Q: What does r2SCAN+rVV10 give for La<sub>3</sub>Au<sub>2</sub>Sb<sub>3</sub> in P6<sub>3</sub>/mmc?
A: The elastic tensor component C<sub>11</sub> is 124 GPa, the elastic tensor component C<sub>12</sub> is 59.3 GPa, the elastic tensor component C<sub>13</sub> is 45.2 GPa, the elastic tensor component C<sub>33</sub> is 91.3 GPa and the elastic tensor component C<sub>44</sub> is 49.0 GPa.

Task: estimate the DFT (r2SCAN) result for Zn4B6O12Te in I-43m.
Answer: modulus of rigidity (G) 87.9 GPa, Young's modulus E 228 GPa, ν 0.30, mass density 4.61 g/cm3, B 190 GPa and elastic anisotropy index Aᵁ 0.10

Task: estimate the DFT (r2SCAN) result for Sc<sub>3</sub>MgGa<sub>2</sub> in P-3m1 (remark: metallic, and in good metals electrons carry most of the heat).
Answer: ratio of bulk to shear moduli (K/G) 1.84, compressional wave velocity 5.46 km/s, shear sound velocity 3.06 km/s, mean sound velocity v<sub>m</sub> 3.41 km/s, Debye temp. 376 K and minimum lattice thermal conductivity κ<sub>min</sub> 0.88 W/mK

Q: What does hybrid DFT (HSE06) give for UIr2Si2 in I4/mmm?
A: The density of states within about 0.4 eV of the Fermi energy is 0.245 states/eV per atom and the largest atomic spin magnetic moment is 2.158 μB.
In the lab, UIr2Si2 (CaBe2Ge2 type, P4/nmm) shows an ordered moment of 0.1 μB (for U, neutron diffraction).

Task: estimate the hybrid DFT (HSE06) result for CoS in P4/m.
Answer: calculated electronic band gap 2.5 eV

Q: What does DFT (r2SCAN) give for ZrPd<sub>4</sub>Pt in Cmmm?
A: The D(E<sub>F</sub>) is 0.39 per eV per atom.

Q: What does HSE06+D3 give for InSe in C2/m ((100) in-plane biaxial strain of +0.75%)?
A: The longest In–X distance (X = first-shell neighbor) is 2.786 Å.

Q: What does DFT (r2SCAN) give for LiNi<sub>2</sub>As in Fm-3m?
A: The magnetic moment is 0.0 μB per atom.